First-principles data

At the r2SCAN meta-GGA level, Na5CuO2Te [P4/mmm] shows a volume of the conventional unit cell of 183.7 Å³, a number of formula units Z of 1 and a volume per atom of 20.41 Å³. According to MACE-MPA-0 (machine-learned potential), RuCoAl [I4mm] has a volume of the unit cell of 74.80 Å³, a number of formula units Z of 2 and a volume per atom of 12.47 Å³. At the r2SCAN+U+rVV10 level, Cr2O5 (dichromium pentoxide) [P-1] shows a cell volume V of 183.0 Å³ and a number of formula units Z of 2. According to HSE06 hybrid DFT, TaWRu4Rh2 [C2/m] has a cell volume V (16 atoms) of 224.8 Å³. At the PET-OMat-S (machine-learned potential) level, rutile CrO2 [P42/mnm] (remark: not the ground state) shows a unit cell volume of 59.92 Å³ and a number of formula units Z of 2. At the DFT (PBE) level, B2 YZn [Pm-3m] shows a cell volume V of 45.85 Å³ and a number of formula units Z of 1. At the SevenNet-l3i5 (machine-learned potential) level, In2GaPBi2 [F222] shows a unit cell volume (Z = 4) of 794.7 Å³. According to DFT (PBEsol), TiAuB [Cmcm] has a conventional cell volume (12 atoms) of 148.1 Å³. At the PET-OMat-S (machine-learned potential) level, NiIr2Si2 [P-3m1] shows a unit cell volume (5 atoms) of 68.73 Å³. At the r2SCAN meta-GGA level, KTi4N5 [R-3m] shows a cell volume (hexagonal axes, 30 atoms) of 324.0 Å³. According to HSE06 hybrid DFT, MgCd3S3Se [P3m1] has a unit cell volume (8 atoms) of 205.3 Å³ and a volume per atom of 25.66 Å³. According to r2SCAN meta-GGA, Y2VIr3 [R-3m] has a unit-cell volume (hexagonal axes, Z = 3) of 319.1 Å³.